Simulation summary

Within DFT-r2SCAN, monoclinic zirconium aluminum germanide (Zr6AlGe) in Cm, monoclinic is found to have a total magnetic moment of 0.01 μB per formula unit.